Computed values

1. In9YLa2 [P4/mmm, tetragonal]: r2SCAN Re(ε) at 633 nm -19, imaginary relative permittivity (2nk) at 633 nm 25
2. ZnPt4Si3 [Pm, monoclinic]: r2SCAN Re(ε) at 633 nm 11, imaginary relative permittivity (2nk) at 633 nm 18
3. ZnPdCa4 [P4/mmm, tetragonal]: r2SCAN Re(ε) at 633 nm -9.3, imaginary relative permittivity (2nk) at 633 nm 6.7
4. Y8AsP3S4 [R-3m, rhombohedral]: r2SCAN Re(ε) at 633 nm 1.5, imaginary relative permittivity (2nk) at 633 nm 0.75
5. Zn2Cu4Ni3 [C2/m, monoclinic]: r2SCAN Re(ε) at 633 nm -7.6, imaginary relative permittivity (2nk) at 633 nm 17
6. Mg3AuGa3Ge2 [P-62m]: r2SCAN Re(ε) at 633 nm 6.3, imaginary relative permittivity (2nk) at 633 nm 43
7. Rh3B2 [R-3c, rhombohedral]: r2SCAN Re(ε) at 633 nm -6.5, imaginary relative permittivity (2nk) at 633 nm 13
8. Ag2La2GeSi [P3m1, trigonal]: r2SCAN Re(ε) at 633 nm -0.82, imaginary relative permittivity (2nk) at 633 nm 18
9. Al7Th2 [Pbam, orthorhombic]: r2SCAN Re(ε) at 633 nm -15, imaginary relative permittivity (2nk) at 633 nm 38
10. Sn2Ga4RhLa2 [I4/mmm, tetragonal]: r2SCAN Re(ε) at 633 nm 0.31, imaginary relative permittivity (2nk) at 633 nm 23
11. Sn4InPt3Sr2 [P-4m2, tetragonal]: r2SCAN Re(ε) at 633 nm -0.59, imaginary relative permittivity (2nk) at 633 nm 16
12. W2Zn9Ga3 [P-3m1]: r2SCAN Re(ε) at 633 nm 9.4, imaginary relative permittivity (2nk) at 633 nm 11